Calculated properties

We ran HSE06 on interstitial O neighboring a Si monovacancy in 4H-SiC (P6_3mc, No. 186) (remark: v_Si–O_i(0) can rearrange into a lower defect; v_Si–O_i can rearrange into a lower defect; another spin is within 0.1 eV) and found that its total magnetization for charge state q = 0 is 0 μ_B.
When GaTi2B2 (Cmmm, No. 65) is calculated with r²SCAN, the ρ × λ (worst axis) is 25.7 ×10⁻¹⁶ Ω m².
We ran r2SCAN+rVV10 on Ba6TeSe3S2 (C2/m, No. 12) (T/K = 600) and found that its κph ∥ a is 1.5 W/m-K, its lattice contribution to the b-axis thermal conductivity is 1.7 W/m-K and its c-axis lattice thermal conductivity is 1.5 W/m-K.
When a N interstitial in TaON (C2/m, No. 12) is calculated with r2SCAN with HSE06 band edges (remark: further charges may be stable), the zero-phonon energy for electron capture at a centre of charge 0 is 1.75 eV, the E_rel (e⁻ capture at q = 0) is 1.20 eV, the mean phonon energy of the q → q − 1 electron-capture transition with q = 0 is 53 meV, the lower limit of the Huang-Rhys parameter for electron capture at q = 0 is 22.8 and the classical barrier for nonradiative electron capture in the 0 charge state is 0.06 eV.
When Ga2Te2Se (Cc) is calculated with r2SCAN+rVV10, the minimum Ga–Se interatomic distance is 2.48 Å and the minimum Ga–Te interatomic distance is 2.54 Å.
We ran SCAN on HgCd2Mg3Se6 (P3m1, No. 156) and found that its directional harmonic mean hole mass ⟨1/mh*⟩⁻¹ is 0.345 m₀.
We ran r2SCAN+rVV10 on the marcasite-type CuSe2(010)/rhombohedral Bi2Te3(0001) interface (remark: this method failed a lab check: work of separation) and found that its work of separation is 0.312 J m-2.
When PtPdSe2O6 (P-1, No. 2) is calculated with rSCAN, the average electron effective mass is 1.51 m₀.
We ran r²SCAN on an atomically thin sheet of ordered W0.5Mo0.5S0.5Se1.5 (Pm, No. 6) (1L) (remark: doubtful: it includes the strain energy of another functional's geometry) and found that its E_f is -0.75 eV atom⁻¹.
We ran r²SCAN on ordered Ba0.5Ca0.5Pt2BiSb (Pm, No. 6) (superlattice period 1 + 1) and found that its Ba–neighbour distance averaged over the 17 closest atoms is 3.661 Å and its Ca–neighbour distance averaged over the 17 closest atoms is 3.601 Å.
When the (11-20) AuV4AsN2 surface (P-6m2, No. 187) (4.5 Å thick layer) is calculated with WC, the workfunction is 4.19 eV.
When Na2IrF6 (P42/mnm) is calculated with r²SCAN, the average electron effective mass is 36.00 m₀.
We ran HSE06+BSE on tetragonal HfO2 (-3% biaxial strain parallel to (110)) and found that its index of refraction at 589 nm (excitons included) is 2.270. As measured, unstrained HfO2 (phase not stated) has a refractive index of 1.95 (infrared).
When PdScLiGe (F-43m, No. 216) is calculated with PBEsol, the V/N is 15.0 Å^3/atom.
We ran r²SCAN on the (001) NiZr4P surface (P4/mcc, No. 124) (half a layer of NiP termination above 4 Zr) and found that its shift of the outer Ni atoms toward the vacuum, relative to the slab midplane is -0.23 Å and its shift of the outer P atoms toward the vacuum, relative to the slab midplane is -0.32 Å.
When GaTeSe2 (Pm, No. 6) is calculated with r2SCAN+rVV10, the Pugh's ratio B/G is 1.74, the longitudinal sound velocity is 2.85 km s⁻¹, the speed of sound (transverse waves) is 1.63 km s⁻¹, the vm is 1.81 km s⁻¹, the θ_Debye is 175 K and the glass limit of κ_lat is 0.36 W/m-K.
When In4Eu (C2/m, No. 12) is calculated with r²SCAN, the density of electronic states at εF is 0.37 per eV per atom.
We ran PBEsol on VTa5 (Cmmm, No. 65) (under biaxial strain of +2.25% in the (010) plane, other dimensions fixed) and found that its lowest optical phonon frequency at Γ (imaginary shown as negative) is 76.17 cm⁻¹.
When Pd5Sb (C2/m, No. 12) is calculated with r²SCAN, the bulk modulus B0 is 172 GPa.
We ran r2SCAN+rVV10 on Ca3Ga2Si3O12 (Ia-3d) and found that its calculated band gap Eg is 5.31 eV.
We ran r2SCAN+rVV10 with HSE06 band edges on interstitial H in TaCuRb2Se4 (Fddd, No. 70) (under the most favorable growth conditions for the defect) and found that its defect formation energy E^f for a mid-gap Fermi level is 2.07 eV.
When InLiLaCa (P-43m, No. 215) is calculated with r²SCAN, the V/N is 29.7 Å^3/atom.
We ran r2SCAN+U+rVV10 on PdCoCl4 (C2/c, No. 15) and found that its minimum Pd–Cl interatomic distance is 2.30 Å and its minimum Co–Cl interatomic distance is 2.36 Å.
We ran r2SCAN+rVV10 with HSE06 band edges on a film of Rh(001) on polar orthorhombic hafnia-structured HfO2(210) and found that its n-type Schottky barrier is 2.84 eV.
We ran r²SCAN on Zn2AgLa (F-43m, No. 216) and found that its PDOS(EF) of lanthanum 5d orbitals per eV per atom of La is 0.79, its PDOS(EF) of lanthanum 4f orbitals per eV per atom of La is 0.088, its PDOS(EF) of silver 4d orbitals per eV per atom of Ag is 0.039 and its PDOS(EF) of zinc 3d orbitals per eV per atom of Zn is 0.006.
When ordered Mg0.25Hg0.25Zn0.5S (I-42m, No. 121) is calculated with r²SCAN, the rms vibrational amplitude of magnesium along a single axis at T = 298 K is 0.109 Å, the rms vibrational amplitude of mercury along a single axis at T = 298 K is 0.139 Å, the rms vibrational amplitude of zinc along a single axis at T = 298 K is 0.112 Å and the rms vibrational amplitude of sulfur along a single axis at T = 298 K is 0.101 Å.
We ran r2SCAN with spin–orbit coupling on Fe6TaTi5 (Cmmm, No. 65) and found that its MCA constant is 0.087 MJ/m³, its magneto-crystalline anisotropy energy E_MCA is 0.0078 meV per magnetic atom and its spin part of the magnetisation is 0.09 T.
When Mo 3d5/2 core electrons in ordered W0.25Mo0.75Se2 (P-6m2, No. 187) is calculated with HSE06, the electron binding energy with the valence band edge Ev taken as zero is 227.00 eV.
We ran r²SCAN on UPTe (I4/mmm) and found that its PDOS(EF) of uranium 6d orbitals per eV per atom of U is 0.062, its PDOS(EF) of uranium 5f orbitals per eV per atom of U is 0.52, its PDOS(EF) of phosphorus 3p orbitals per eV per atom of P is 0.16, its PDOS(EF) of tellurium 5s orbitals per eV per atom of Te is 0.002 and its PDOS(EF) of tellurium 5p orbitals per eV per atom of Te is 0.10.
When V5SiB2 (I4/mcm) is calculated with PBEsol, the bulk modulus B0 is 240 GPa.
When Au2NiMg8 (C2/m, No. 12) is calculated with r²SCAN, the ε1 at 633 nm is -19 and the imaginary permittivity ε″ at 633 nm is 23.
We ran r2SCAN+rVV10 on Ni2BiTe2 (R-3m, No. 166) and found that its absorption cross section per unit volume of a small sphere in water from 400 to 700 nm is 17 μm²/μm³ and its absorption cross section per unit volume of a small sphere in water from 700 to 1350 nm is 4.6 μm²/μm³.